Ni₆AlGe (space group P4/mmm) by r2SCAN => energy above hull (E_hull) 0.0 meV per atom, crystal binding energy relative to isolated atoms 4.76 eV atom⁻¹, N(EF) 0.65 per eV per atom, Sommerfeld constant without mass enhancement 12.16 mJ/(mol K²), mass density 8.53 g/cm3
Sc₂Ni₃Al₉ (space group C2/c) by r2SCAN => energy above hull (E_hull) 0.0 meV per atom, crystal binding energy relative to isolated atoms 4.47 eV atom⁻¹, N(EF) 0.41 per eV per atom, Sommerfeld constant without mass enhancement 13.6 mJ/(mol K²), mass density 4.07 g/cm3
MnSn (space group P6/mmm) by r2SCAN => energy above hull (E_hull) 10 meV per atom, crystal binding energy relative to isolated atoms 3.29 eV atom⁻¹, N(EF) 0.41 per eV per atom, Sommerfeld constant without mass enhancement 1.94 mJ/(mol K²), mass density 7.18 g/cm3, E_form (SOC) -0.041 eV atom⁻¹
Y₂CuGe₄ (space group Amm2) by r2SCAN => energy above hull (E_hull) 22 meV per atom, crystal binding energy relative to isolated atoms 4.57 eV atom⁻¹, N(EF) 0.27 per eV per atom, Sommerfeld constant without mass enhancement 4.48 mJ/(mol K²), mass density 6.43 g/cm3
Ba₂YbReO₆ (space group Fm3̄m) by r2SCAN => energy above hull (E_hull) 0.0 meV per atom, crystal binding energy relative to isolated atoms 5.92 eV atom⁻¹, N(EF) 0.52 per eV per atom, Sommerfeld constant without mass enhancement 12.2 mJ/(mol K²), mass density 8.36 g/cm3
Ra₄AmO₅ (space group I4) by r2SCAN => energy above hull (E_hull) 32 meV per atom, crystal binding energy relative to isolated atoms 4.79 eV atom⁻¹, N(EF) 0.14 per eV per atom, Sommerfeld constant without mass enhancement 3.3 mJ/(mol K²), mass density 9.17 g/cm3, E_form (SOC) -2.559 eV atom⁻¹
Ti₆MoIn₅ (space group C2/m) by r2SCAN => energy above hull (E_hull) 60 meV per atom, crystal binding energy relative to isolated atoms 4.02 eV atom⁻¹, N(EF) 0.61 per eV per atom, Sommerfeld constant without mass enhancement 17.2 mJ/(mol K²), mass density 7.12 g/cm3
YMnAl₂ (space group Cmcm) by r2SCAN => energy above hull (E_hull) 49 meV per atom, crystal binding energy relative to isolated atoms 4.04 eV atom⁻¹, N(EF) 0.52 per eV per atom, Sommerfeld constant without mass enhancement 4.84 mJ/(mol K²), mass density 4.24 g/cm3
Ag₄ICl₈ (space group C2/m) by r2SCAN+rVV10 => energy above hull (E_hull) 51 meV per atom, crystal binding energy relative to isolated atoms 2.42 eV atom⁻¹, N(EF) 0.39 per eV per atom, Sommerfeld constant without mass enhancement 12.0 mJ/(mol K²), mass density 4.00 g/cm3, E_form (SOC) -0.521 eV atom⁻¹
TiMnSn (space group P6₃/mmc) by r2SCAN => energy above hull (E_hull) 0.0 meV per atom, crystal binding energy relative to isolated atoms 4.01 eV atom⁻¹, N(EF) 0.59 per eV per atom, Sommerfeld constant without mass enhancement 4.20 mJ/(mol K²), mass density 6.96 g/cm3, E_form (SOC) -0.289 eV atom⁻¹
Fe₃AlSi₂ (space group P4/mmm) by r2SCAN => energy above hull (E_hull) 18 meV per atom, crystal binding energy relative to isolated atoms 4.76 eV atom⁻¹, N(EF) 0.51 per eV per atom, Sommerfeld constant without mass enhancement 7.20 mJ/(mol K²), mass density 6.58 g/cm3
Sr₄Ag₃Al (space group Pmm2) by r2SCAN => energy above hull (E_hull) 36 meV per atom, crystal binding energy relative to isolated atoms 2.67 eV atom⁻¹, N(EF) 0.75 per eV per atom, Sommerfeld constant without mass enhancement 14.24 mJ/(mol K²), mass density 4.51 g/cm3
Rb₂YbP₂O₇ (space group C2/c) by r2SCAN => energy above hull (E_hull) 32 meV per atom, crystal binding energy relative to isolated atoms 5.20 eV atom⁻¹, N(EF) 0.13 per eV per atom, Sommerfeld constant without mass enhancement 3.7 mJ/(mol K²), mass density 4.66 g/cm3, E_form (SOC) -2.677 eV atom⁻¹
Ba₃Ta₂S₇ (space group Cmmm) by r2SCAN+rVV10 => energy above hull (E_hull) 93 meV per atom, crystal binding energy relative to isolated atoms 5.54 eV atom⁻¹, N(EF) 0.26 per eV per atom, Sommerfeld constant without mass enhancement 7.3 mJ/(mol K²), mass density 5.76 g/cm3, E_form (SOC) -1.798 eV atom⁻¹
CaCuP (space group P6₃/mmc) by r2SCAN => energy above hull (E_hull) 0.0 meV per atom, crystal binding energy relative to isolated atoms 4.12 eV atom⁻¹, N(EF) 0.04 per eV per atom, Sommerfeld constant without mass enhancement 0.27 mJ/(mol K²), mass density 4.07 g/cm3
Mn4NiIrAl2 (space group P-4m2) by r2SCAN => energy above hull (E_hull) 18 meV per atom, crystal binding energy relative to isolated atoms 4.42 eV atom⁻¹, N(EF) 0.45 per eV per atom, Sommerfeld constant without mass enhancement 8.40 mJ/(mol K²), mass density 8.16 g/cm3, E_form (SOC) -0.428 eV atom⁻¹
MgNi₄Sn₅ (space group C2/m) by r2SCAN => energy above hull (E_hull) 94 meV per atom, crystal binding energy relative to isolated atoms 3.78 eV atom⁻¹, N(EF) 0.36 per eV per atom, Sommerfeld constant without mass enhancement 8.5 mJ/(mol K²), mass density 7.94 g/cm3, E_form (SOC) -0.111 eV atom⁻¹
Ca2GaSi2 (space group C2/m) by r2SCAN => energy above hull (E_hull) 56 meV per atom, crystal binding energy relative to isolated atoms 3.78 eV atom⁻¹, N(EF) 0.39 per eV per atom, Sommerfeld constant without mass enhancement 4.55 mJ/(mol K²), mass density 3.06 g/cm3
Ca8Mg2Pt (space group C2/m) by r2SCAN => energy above hull (E_hull) 59 meV per atom, crystal binding energy relative to isolated atoms 2.56 eV atom⁻¹, N(EF) 1.01 per eV per atom, Sommerfeld constant without mass enhancement 26.2 mJ/(mol K²), mass density 2.50 g/cm3, E_form (SOC) -0.206 eV atom⁻¹
HfAsP (space group P4/nmm) by r2SCAN => energy above hull (E_hull) 52 meV per atom, crystal binding energy relative to isolated atoms 5.11 eV atom⁻¹, N(EF) 0.35 per eV per atom, Sommerfeld constant without mass enhancement 2.46 mJ/(mol K²), mass density 9.02 g/cm3, E_form (SOC) -0.905 eV atom⁻¹
YNi₄Al (space group F4̄3m) by r2SCAN => energy above hull (E_hull) 94 meV per atom, crystal binding energy relative to isolated atoms 4.79 eV atom⁻¹, N(EF) 0.69 per eV per atom, Sommerfeld constant without mass enhancement 9.78 mJ/(mol K²), mass density 7.20 g/cm3 [measured: YNi4Al (Haucke compound, P6/mmm): Sommerfeld coefficient 11.82 mJ/(mol K²) (polycrystal, low-temperature calorimetry)]
CaFeO3 (space group Pnma) by r2SCAN => energy above hull (E_hull) 0.0 meV per atom, crystal binding energy relative to isolated atoms 5.33 eV atom⁻¹, N(EF) 0.18 per eV per atom, Sommerfeld constant without mass enhancement 2.15 mJ/(mol K²), mass density 4.54 g/cm3
MgHfP₂ (space group R3̄m) by r2SCAN => energy above hull (E_hull) 18 meV per atom, crystal binding energy relative to isolated atoms 4.77 eV atom⁻¹, N(EF) 0.13 per eV per atom, Sommerfeld constant without mass enhancement 1.24 mJ/(mol K²), mass density 5.86 g/cm3, E_form (SOC) -1.058 eV atom⁻¹
strontium copper tungstate (Sr2CuWO6) (space group I4/mmm) by r2SCAN => energy above hull (E_hull) 47 meV per atom, crystal binding energy relative to isolated atoms 5.73 eV atom⁻¹, N(EF) 0.017 per eV per atom, Sommerfeld constant without mass enhancement 0.4 mJ/(mol K²), mass density 6.93 g/cm3, E_form (SOC) -2.478 eV atom⁻¹
LaMgCuGe2 (space group I-4m2) by r2SCAN => energy above hull (E_hull) 54 meV per atom, crystal binding energy relative to isolated atoms 4.03 eV atom⁻¹, N(EF) 0.46 per eV per atom, Sommerfeld constant without mass enhancement 5.40 mJ/(mol K²), mass density 6.17 g/cm3
LiPd4P2 (space group Cmmm) by r2SCAN => energy above hull (E_hull) 25 meV per atom, crystal binding energy relative to isolated atoms 4.11 eV atom⁻¹, N(EF) 0.32 per eV per atom, Sommerfeld constant without mass enhancement 5.32 mJ/(mol K²), mass density 7.70 g/cm3
TaRu₇ (space group P6̄m2) by r2SCAN => energy above hull (E_hull) 39 meV per atom, crystal binding energy relative to isolated atoms 6.60 eV atom⁻¹, N(EF) 1.02 per eV per atom, Sommerfeld constant without mass enhancement 19.20 mJ/(mol K²), mass density 13.16 g/cm3, E_form (SOC) -0.098 eV atom⁻¹
MnRh₆Al₅ (space group Cmmm) by r2SCAN => energy above hull (E_hull) 0.0 meV per atom, crystal binding energy relative to isolated atoms 5.56 eV atom⁻¹, N(EF) 0.15 per eV per atom, Sommerfeld constant without mass enhancement 4.3 mJ/(mol K²), mass density 8.38 g/cm3
Tl₂SbSe₃ (space group C2/m) by r2SCAN+rVV10 => energy above hull (E_hull) 21 meV per atom, crystal binding energy relative to isolated atoms 2.96 eV atom⁻¹, N(EF) 0.03 per eV per atom, Sommerfeld constant without mass enhancement 0.42 mJ/(mol K²), mass density 7.61 g/cm3, E_form (SOC) -0.323 eV atom⁻¹
Ba₂Au₂BiSb (space group P6̄m2) by r2SCAN+rVV10 => energy above hull (E_hull) 5 meV per atom, crystal binding energy relative to isolated atoms 3.89 eV atom⁻¹, N(EF) 0.04 per eV per atom, Sommerfeld constant without mass enhancement 0.54 mJ/(mol K²), mass density 8.79 g/cm3, E_form (SOC) -0.974 eV atom⁻¹
TbPtSn (space group Pnma) by r2SCAN (remark: 4f levels left out) => energy above hull (E_hull) 21 meV per atom, N(EF) 0.44 per eV per atom, Sommerfeld constant without mass enhancement 3.12 mJ/(mol K²), mass density 11.96 g/cm3, E_form (SOC) -1.159 eV atom⁻¹
Ti₁₃Sn₃ (space group Amm2) by r2SCAN => energy above hull (E_hull) 32 meV per atom, crystal binding energy relative to isolated atoms 4.64 eV atom⁻¹, N(EF) 0.67 per eV per atom, Sommerfeld constant without mass enhancement 25.3 mJ/(mol K²), mass density 5.68 g/cm3, E_form (SOC) -0.226 eV atom⁻¹